Simulation summary

* VGaC2 (P3m1): PET-OMAD-S (machine-learned potential) unit cell volume 142.7 Å³, number of formula units Z 3
* In3P2Sb (Cm): r2SCAN+SOC unit cell volume (Z = 4) 688.1 Å³
* zinc-blende beryllium selenide (F-43m): DFT-PBEsol unit cell volume 135.8 Å³, number of atoms in the cell 8, volume per atom 16.98 Å³
* Zr2AsP (P63/mmc): DFT-r2SCAN unit cell volume 155.7 Å³, number of formula units Z 2
* ordered Sn0.5Ge0.25Si0.25 (Pmm2): GFN1-xTB (tight binding) unit cell volume 110.5 Å³, number of atoms in the cell 4
* In4Al2N4SbP (Cm): HISS unit cell volume 412.5 Å³, number of atoms in the cell 24
* Bi9Cu2Pr6Ca3 (P-3): DFT-PBE unit cell volume (20 atoms) 654.2 Å³
* Pd5GaBr2 (I4/mmm): DFT-r2SCAN unit cell volume 311.2 Å³, number of formula units Z 2
* Co7V (P-6m2): DFT-r2SCAN (remark: doubtful) unit cell volume (8 atoms) 86.76 Å³
* Be2SeS (P-4m2): DFT-PBE unit cell volume 63.84 Å³, number of formula units Z 1
* arsenic pentafluoride (I4/m): r2SCAN+rVV10 unit cell volume (12 atoms) 145.9 Å³, volume per atom 12.16 Å³
* ruthenium aluminide (P2/m): MACE-MPA-0 (machine-learned potential) unit cell volume 83.41 Å³, number of atoms in the cell 6
* HfOsGe (P-62m): DFT-r2SCAN unit cell volume 146.6 Å³, number of atoms in the cell 9, volume per atom 16.29 Å³
* AgPt2PdO6 (Cmmm): SOGGA unit cell volume 228.8 Å³, number of formula units Z 2
* alpha-hafnium: DFT-PBE unit cell volume (2 atoms) 45.16 Å³
* Pb6GeSi5 (P3m1): SOGGA unit cell volume (Z = 1) 349.6 Å³
* Zn4Hg4Se7S (P1): Stillinger-Weber (force field) unit cell volume (16 atoms) 399.1 Å³, volume per atom 24.94 Å³
* Sn3SiGe2N6 (C2/m): DFT (LDA) unit cell volume 281.8 Å³, number of atoms in the cell 24
* Ga5InP4As2 (P3m1): DFT-PBEsol unit cell volume (Z = 1) 261.3 Å³, volume per atom 21.77 Å³
* ordered GaSe0.625S0.375 (P3m1): SevenNet-0+D3(BJ) (machine-learned potential) unit cell volume 378.0 Å³, number of atoms in the cell 16
* Mn2Zn3O5 (Cmc21): DFT-r2SCAN unit cell volume 491.2 Å³, number of formula units Z 4
* TaNF (I4/mmm): DFT-r2SCAN unit cell volume 324.5 Å³, number of formula units Z 8, volume per atom 13.52 Å³
* ordered V3Ge0.5Si0.5 (Pm-3): DFT-r2SCAN unit cell volume 104.2 Å³, number of atoms in the cell 8, volume per atom 13.02 Å³
* Zn2ScAu (Fm-3m): DFT-r2SCAN unit cell volume (16 atoms) 257.0 Å³
* PdNb3 (Pm-3n): DFT-r2SCAN unit cell volume (Z = 2) 138.6 Å³
* CoW (Pmma): PET-OMat-S (machine-learned potential) unit cell volume (Z = 2) 52.61 Å³
* AuAg2Sr5 (I4/mcm): DFT-r2SCAN unit cell volume 1109 Å³, number of atoms in the cell 32
* wurtzite aluminum antimonide: DFT-r2SCAN unit cell volume (Z = 2) 118.2 Å³
* Mg3PBrI2 (Pm): r2SCAN+SOC unit cell volume 231.8 Å³, number of formula units Z 1
* SnP2S6 (R3): DFT-HSE06 unit cell volume (hexagonal axes) 702.8 Å³, number of formula units Z 3
* Rh3MnTi4 (P4/mmm): DFT-PBEsol unit cell volume (Z = 1) 111.7 Å³
* GaCsF4 (I-4m2): DFT-r2SCAN unit cell volume 238.1 Å³, number of formula units Z 2